{"formula": "Rb2PuSnSe4", "sg": "P2/m", "xc": "r2SCAN+rVV10", "electron density-of-states effective mass [m₀]": 11, "effective density of states at the conduction band edge at 300 K [cm^-3]": 8.7e+20, "energy difference from the first conduction band to the next with the same spin [eV]": 0.00, "valence-band hole effective mass [m₀]": 1.9, "hole DOS effective mass [m₀]": 7.1, "hole effective density of states (Nv) at 300 K [cm^-3]": 4.8e+20}
{"formula": "Li3Ag2AuF6", "sg": "C2/m", "xc": "HISS+SOC", "frequency of the lowest Γ-point optical mode (negative values denote imaginary frequencies) [cm^-1]": 66.62}
{"formula": "Y5Ir2In", "sg": "I4/mcm", "xc": "DFT (r2SCAN)", "computed bandgap [eV]": 0.00}
{"formula": "Na2HgF6", "sg": "Pnnm", "xc": "DFT (r2SCAN)", "magnetization [T]": 0.16}
{"formula": "Aurivillius-phase Bi2W2O9", "sg": "Pbcn", "xc": "DFT (r2SCAN)", "B/G": 1.31, "P-wave velocity VP [km s⁻¹]": 3.98, "transverse sound velocity [km s⁻¹]": 2.45, "average sound velocity [km s⁻¹]": 2.70, "Debye temperature TD [K]": 337, "glass limit of κ_lat [W/mK]": 0.87}
{"formula": "LiRuF6", "sg": "R-3", "xc": "DFT (r2SCAN)", "absolute value of the nuclear quadrupole coupling constant of ruthenium [MHz]": 4.40, "highest Ru NQR frequency [MHz]": 1.32, "EFG tensor eigenvalue Vzz for F [×10²¹ V/m²]": 14.4, "F quadrupolar asymmetry parameter ηQ": 0.05}
{"formula": "LiAl2Br8", "sg": "C2/m", "xc": "r2SCAN+rVV10", "absolute value of the nuclear quadrupole coupling constant of aluminum [MHz]": 1.74, "highest Al NQR frequency [MHz]": 0.474}
{"formula": "Bi3TaO7", "sg": "C2221", "case": "holes", "xc": "HSE06 + spin-orbit coupling", "thermopower at 300 K for a doping level of 1e+18 cm⁻³ [uV/K]": 683, "thermopower at 300 K for a doping level of 1e+19 cm⁻³ [uV/K]": 485, "thermopower at 300 K for a doping level of 1e+20 cm⁻³ [uV/K]": 292, "thermopower at 300 K for a doping level of 1e+21 cm⁻³ [uV/K]": 118}
{"formula": "junction between Al0.125Ga0.875P and GaAs0.0625P0.9375, strained to GaP (001)", "xc": "HSE06 + spin-orbit coupling", "ΔEc (GaAs0.0625P0.9375 relative to Al0.125Ga0.875P) [eV]": 0.0537, "ΔEv (Al0.125Ga0.875P relative to GaAs0.0625P0.9375) [eV]": -0.130, "computed band gap of Al0.125Ga0.875P [eV]": 2.23, "computed band gap of GaAs0.0625P0.9375 [eV]": 2.15}
{"formula": "TiTaW3", "sg": "Cm", "xc": "DFT (r2SCAN)", "ωp [eV]": 4.32, "Fermi-surface rms average of vF [×10⁵ m/s]": 3.96, "interconnect figure of merit ρλ [×10⁻¹⁶ Ω m²]": 11.8, "smallest principal plasma frequency [eV]": 4.17, "largest principal plasma frequency [eV]": 4.50, "ρ × λ (best axis) [×10⁻¹⁶ Ω m²]": 11.2}
{"formula": "fluorite-type PtSn2", "case": "+1% (111) biaxial strain", "xc": "optB88-vdW", "frequency of the lowest Γ-point optical mode (negative values denote imaginary frequencies) [cm^-1]": 107.4}
{"formula": "CaAgSb", "sg": "P21/m", "xc": "r2SCAN+rVV10", "formation energy per atom [eV atom⁻¹]": -0.80}
{"formula": "Mg2ScAu", "sg": "F-43m", "xc": "DFT-PBEsol", "electronic density of states near the Fermi level (within about 0.2 eV) [states/eV per atom]": 0.488, "mean magnitude of the group velocity on the Fermi surface [10⁵ m/s]": 3.851, "Hill shear modulus [GPa]": 36.83, "E_VRH [GPa]": 94.87, "c11 [GPa]": 94.67, "c12 [GPa]": 64.38}
{"formula": "Mg3CoRh2Sn3", "sg": "P-62m", "xc": "DFT (r2SCAN)", "hyperbolic bandwidth [eV]": 0.00, "mean interband ε″ (800–2500 nm)": 41}
{"formula": "MgCd2ZnSe4", "sg": "I-4", "xc": "DFT (r2SCAN)", "refractive index for light polarized perpendicular to the c axis": 2.407, "index of refraction for c-polarized light": 2.388}
{"formula": "MnRu5Al4", "sg": "P4/mmm", "case": "(110) surface, 6.3 Å film", "xc": "PET-OMat-S (machine-learned potential)", "E_surf [J m⁻²]": 2.19}
{"formula": "YScIn2N4", "sg": "C2/m", "case": "neutral Cu interstitial, supercell size: 32 atoms", "xc": "TASK", "computed widest band gap in the vicinity of the Fermi level [eV]": 1.580, "computed energy gap between occupied and unoccupied states [eV]": 0.000}
{"formula": "YAu8Al2", "sg": "C2/m", "case": "La substituting for Y, 1 in 4", "xc": "DFT (r2SCAN)", "electronic density of states near the Fermi level (within about 0.4 eV) [states/eV per atom]": 0.283}
{"formula": "double perovskite strontium magnesium molybdenum oxide", "sg": "I4/m", "xc": "DFT (r2SCAN)", "highest lattice vibrational frequency [cm^-1]": 824, "average phonon frequency [cm^-1]": 334, "ΘD from the first moment of the phonon DOS [K]": 640, "largest phonon band gap [cm^-1]": 72, "zero-point vibrational energy [meV per atom]": 62.0, "gravimetric heat capacity at constant volume (298 K) [kJ/(kg K)]": 0.501}
{"formula": "HfPt2S6", "sg": "R-3", "xc": "r2SCAN+D3(BJ)", "formation energy per atom [eV atom⁻¹]": -0.90}
{"formula": "CaGe3", "sg": "I4/mmm", "xc": "DFT (r2SCAN)", "rms atomic displacement of calcium per Cartesian direction at 0 K [Å]": 0.055, "rms atomic displacement of germanium per Cartesian direction at 0 K [Å]": 0.048}
{"formula": "HfV2P", "sg": "Cmcm", "xc": "r2SCAN+D3(BJ)-ATM", "remark": "doubtful: it includes the strain energy of another functional's geometry", "formation energy per atom [eV atom⁻¹]": -0.89}
{"formula": "BaAg2SnTeS3", "sg": "P1", "xc": "r2SCAN and r2SCAN+rVV10", "remark": "signs depend on the cell's orientation", "r53 (electronic contribution) [pm/V]": -0.77, "r43 (electronic contribution) [pm/V]": -1.41, "r13 (electronic contribution) [pm/V]": 0.81, "r23 (electronic contribution) [pm/V]": -1.60, "r33 (electronic contribution) [pm/V]": 0.51, "r62 (electronic contribution) [pm/V]": -1.01}
{"formula": "amorphous Nb2O5", "case": "W on Nb's site, mean over sites", "xc": "hybrid DFT (HSE06)", "remark": "this method missed its lab check; a learned potential made the glass; only 2 of 6 sites gave a value", "vertical (Franck–Condon) -1 → 0 transition level above the VBM [eV]": 3.81, "E_CBM − ε_vert(-1→0) [eV]": 0.53}
{"formula": "Mn4OF6", "sg": "P42/nmc", "case": "(100) surface plane, outermost layer Mn2OF2, subsurface 2 F and, on the other side, outermost layer 2 F, subsurface 2 Mn", "xc": "r2SCAN+U", "average surface energy [J m⁻²]": 0.71, "directionally averaged mean tensile surface stress f [N/m]": 0.6}
{"formula": "AgMg2InSe4", "sg": "I-42m", "case": "F on Se's site, in the growth that favours it most", "xc": "r2SCAN+rVV10 with HSE06 band edges", "formation energy in the +1 charge state with the Fermi level at the valence band maximum [eV]": 0.67, "formation energy in the -1 charge state with the Fermi level at the valence band maximum [eV]": 3.53}
{"formula": "HfTi2As", "sg": "Cmcm", "xc": "DFT (r2SCAN)", "density of electronic states at εF [per eV per atom]": 0.59}
{"formula": "Ag2AlF6", "sg": "P21/c", "xc": "DFT (r2SCAN)", "V/N [Å³/atom]": 14.0}
{"formula": "Zn3GaAl3", "sg": "P63/m", "xc": "DFT (r2SCAN)", "unscreened Drude ħω_p [eV]": 10.12, "lowest principal unscreened plasma frequency [eV]": 9.60, "position of the lowest plasmon resonance [eV]": 14.12, "Q_LSP (−ε′/ε″) at 633 nm": 4.0, "solar absorptance αs (opaque) [%]": 6, "visible light transmission (VLT) through a 10 nm film [%]": 10}
{"formula": "RbAg2F4", "sg": "C2/c", "xc": "r2SCAN shifted to the HSE06 gap", "refractive index at 589 nm for light polarized along b": 1.63, "refractive index at 589 nm at 49° to the c axis": 1.07, "n(589 nm) at 10° from the a axis": 1.00}
{"formula": "trinickel silicide", "sg": "Pm-3m", "case": "under uniaxial strain of +2% in the [110] direction, other dimensions fixed", "xc": "PET-OMAD-S (machine-learned potential)", "remark": "without LO-TO splitting", "highest optical phonon frequency at Γ [cm^-1]": 324}
{"formula": "LaPt2GaAl", "sg": "P4/nmm", "xc": "DFT (r2SCAN)", "(ρλ)_max (worst transport axis) [×10⁻¹⁶ Ω m²]": 41.9}